First-principles data

HSE06 hybrid DFT run on O18Se5Sr2V3 (Pnma) finished: ΔHf = -1.78 eV per atom
r2SCAN+rVV10 run on Cs4CuGaTe4 (I222) finished: ΔHf = -0.97 eV per atom
HSE06 hybrid DFT run on Sn2Se3 (R-3c) (remark: doubtful: it includes the strain energy of another functional's geometry) finished: ΔHf = -0.26 eV per atom
r2SCAN+U run on Cr2O13V4 (P21/c) finished: ΔHf = -2.36 eV per atom
rSCAN run on Ag5Pt (P4/mmm) (remark: doubtful: it includes the strain energy of another functional's geometry) finished: ΔHf = -0.01 eV per atom
SOGGA run on CdZrZnSn (Pmmm) finished: ΔHf = -0.34 eV per atom
HSE06 hybrid DFT run on Al3GaN2PAs (Cm) finished: ΔHf = -0.60 eV per atom
r2SCAN+rVV10 run on inverse spinel copper ferrite (Imma) finished: ΔHf = -1.44 eV per atom; vs experiment: CuFe2O4 (phase not stated): formation enthalpy = -230.69 kcal/mol (single crystal, 298 K)